Simulation summary

SnAlGa<sub>5</sub> (P4/mmm); r2SCAN; unscreened plasma energy of free electrons 8.72 eV; least unscreened plasma energy over polarisations 8.26 eV; lowest plasmon 13.80 eV; plasmonic quality −ε1/ε2 at 633 nm 2.3; sunlight absorbed by an opaque piece 12 %; daylight through a 10 nm film 10 %
cubic CdSe(100)/tetragonal InGaSb<sub>2</sub>(001) [zincblende (100)] interface, fit 4; r2SCAN+rVV10 with HSE06 band edges (remark: not checked against measurements); valence offset (film less substrate) -1.16 eV; conduction offset (film less substrate) 0.12 eV
Rh<sub>3</sub>IrBa<sub>4</sub>Sb<sub>4</sub>F<sub>4</sub> (I-42m); LDA (remark: doubtful: it includes the strain energy of another functional's geometry); energy of mixing from BaRhSbF and BaIrSbF in the P4/nmm structure -1.178 meV/atom
wolframite indium tantalate, at 600 kelvin; r2SCAN; median free path (heat carriers) 20 nm; median speed (heat carriers) 2.7 km/s; median lifetime (heat carriers) 6.9 ps
C<sub>8</sub>H<sub>12</sub>O<sub>4</sub> (P-1), 4 GPa; rVV10 (remark: without LO-TO splitting); highest zone-center phonon 3450 cm⁻¹
BiGaMg<sub>6</sub> (Amm2); r2SCAN; plasma frequency 5.26 eV; rms Fermi velocity 8.21 ×10⁵ m/s; resistivity times mean free path 15.3 ×10⁻¹⁶ Ω m²; lowest plasma frequency 4.99 eV; highest plasma frequency 5.67 eV; resistivity times mean free path along best axis 13.8 ×10⁻¹⁶ Ω m²
AcCN<sub>2</sub>I (P2<sub>1</sub>/m); HSE06; calculated least direct gap 3.77 eV; calculated band gap with spin-orbit coupling 3.52 eV; calculated least direct gap with spin-orbit coupling 3.52 eV
Rb2KH3 (Immm); HSE06; calculated band gap 4.05 eV
InSbS<sub>3</sub> (C2/m), ε<sub>biax</sub> = +1% in the (100) plane, all other strains zero; r2SCAN+D3(BJ); energy relative to the unstrained cell 1.810 meV/atom; mean in-plane stress, positive in tension 1.167 GPa
quadruple perovskite Cr<sub>4</sub>Mn<sub>3</sub>LaO<sub>12</sub>; r2SCAN+U; field gradient's asymmetry (Cr) 0.00; quadrupole coupling size (Cr) 0.454 MHz; highest NQR line (Cr) 0.227 MHz; field gradient Vzz (O) -5.53 ×10²¹ V/m²; field gradient's asymmetry (O) 0.08; quadrupole coupling size (O) 3.42 MHz
Mo<sub>3</sub>Bi<sub>10</sub>O<sub>24</sub> (C2), V<sub>Mo</sub> center, Wyckoff position 4c at (0.13, 0.96, 0.93); r2SCAN with HSE06 band edges (remark: further charges may be stable; From another starting structure this defect rearranged the whole cell, so a lower form exists, its energies are upper limits, and its levels may be wrong); unpaired electrons (charge +1) 1; unpaired electrons (charge -1) 1; unpaired electrons (charge -2) 2; unpaired electrons (charge -3) 1; unpaired electrons (charge -6) 0.00
Nb<sub>2</sub>Ca<sub>4</sub>O<sub>9</sub> (P2<sub>1</sub>/c), Ca<sub>i</sub> center; r2SCAN with HSE06 band edges (remark: further charges may be stable); zero phonon line (hole capture at charge +1) 4.14 eV; relaxation energy (hole capture at charge +1) 0.93 eV; mean phonon energy (hole capture at charge +1) 77 meV; lower bound on the Huang Rhys factor (hole capture at charge +1) 12.1; classical barrier to nonradiative capture (hole capture at charge +1) 2.75 eV; emission peak if radiative (hole capture at charge +1) 3.21 eV
Ba2LaAg5Se6 (C2/m); phonons at Γ and the response to a field (r2SCAN+rVV10); static permittivity, as AMSET was given it 14.0; polar phonon's effective energy 19 meV
GaZnON (Pmc2<sub>1</sub>); r2SCAN; volume 11.6 Å³ per atom
Nb<sub>2</sub>PdS<sub>2</sub>Se<sub>4</sub> (C2/m), atomically thin sheet, 2-layer; r2SCAN+rVV10; cleavage energy 0.40 J/m²
AlPt<sub>4</sub> (I4/m); PET-OMat-S (machine-learned potential); shear modulus (Hill average) 40.97 GPa; Young's modulus (Hill average) 115.7 GPa; elastic constant C11 265.6 GPa; elastic constant C12 209.0 GPa; elastic constant C13 192.4 GPa; elastic constant C33 248.3 GPa
La4PtAg3 (P4/mmm); r2SCAN; permittivity at 633 nm (ε1) -0.40; permittivity at 633 nm (ε2) 12
Ir<sub>2</sub>LaSi<sub>4</sub> (Pnma); r2SCAN; mean Bader charge (La) 1.43 e; mean Bader charge (Ir) -1.77 e; mean Bader charge (Si) 0.53 e
GaAuMg<sub>6</sub>, slab cut parallel to the (100) plane, ~7 Å slab cut parallel to the {110} planes of the tetragonal parent structure; HSE06; density of states within about 0.2 eV of the Fermi level 0.305 states/eV per atom
Ga<sub>3</sub>Ni<sub>5</sub>La<sub>2</sub> (Ibam); r2SCAN; field gradient Vzz (La) 1.08 ×10²¹ V/m²; field gradient's asymmetry (La) 0.78; quadrupole coupling size (La) 5.39 MHz; highest NQR line (La) 1.08 MHz
Ag2Ga2Sn (P4/mbm); r2SCAN; colour CIELAB (L*) 94; colour CIELAB (a*) 1; colour CIELAB (b*) 1; colour CIELAB (C*) 2
monoclinic ZrO2 (P21/c), S on O's site, site 4e at 0.43 0.17 0.66, in the growth that favours it most; r2SCAN with HSE06 band edges (remark: further charges may be stable); formation energy with Fermi level in mid gap 2.09 eV
Sr<sub>3</sub>VMnO<sub>7</sub> (I4/mmm), substitutionally disordered alloy; HSE06; calculated band gap 2.00 eV
La<sub>10</sub>Si<sub>17</sub> (Imm2); r2SCAN; plasma frequency 1.83 eV; rms Fermi velocity 3.02 ×10⁵ m/s; resistivity times mean free path 48.3 ×10⁻¹⁶ Ω m²; lowest plasma frequency 1.25 eV; highest plasma frequency 2.29 eV; resistivity times mean free path along best axis 33.0 ×10⁻¹⁶ Ω m²
MoCrYO<sub>6</sub> (P-31c); r2SCAN+U; Curie temperature 16 K; mean field temperature 24 K; Curie Weiss temperature 24 K; magnon bandwidth 6.2 meV; spin wave stiffness 13 meV Å²; exchange stiffness 0.14 pJ/m
PdSe<sub>2</sub>Br<sub>6</sub> (P-1); r2SCAN+rVV10; isochoric specific heat at 298 K 0.290 J/(g K)
La2Au3Al4Ge (P-4m2); r2SCAN; electrons per atom (filled shells, La 5d) 2.2; band centre from the Fermi level (filled shells, La 5d) -2.32 eV; electrons per atom (filled shells, La 4f) 0.2; band centre from the Fermi level (filled shells, La 4f) -1.93 eV; electrons per atom (filled shells, Au 5d) 9.5; band centre from the Fermi level (filled shells, Au 5d) -5.51 eV
Bi<sub>3</sub>Ba<sub>4</sub>KO (I4/mcm); r2SCAN+rVV10; distance to the next valence band 0.10 eV
Bi<sub>3</sub>Ga<sub>2</sub>In<sub>4</sub> (P-1); r2SCAN+rVV10; elastic constant (C44) 14.3 GPa; elastic constant (C55) 2.4 GPa; elastic constant (C66) 7.8 GPa; elastic constant (C14) 8.1 GPa; elastic constant (C15) 0.6 GPa; elastic constant (C16) -0.2 GPa
BaLaMnNbO6 (P1); HSE06; electronic permittivity 4.57; refractive index 2.14; birefringence 0.032; reflectance below the gap 0.132; electronic polarisability 17.8 Å³ per formula unit
CrMo<sub>2</sub>Ta (F-43m); r2SCAN; states at the Fermi level 0.59 per eV per atom
InAuRuLa<sub>2</sub> (P2<sub>1</sub>/m); r2SCAN; mean Bader charge (La) 1.32 e; mean Bader charge (Ru) -1.26 e; mean Bader charge (Au) -1.33 e; mean Bader charge (In) -0.06 e